Formula, Space group, Method, Cell volume (Z = 2) [Å³]
tetragonal Cs2NaVClF5, I4mm, DFT-r2SCAN, 380.6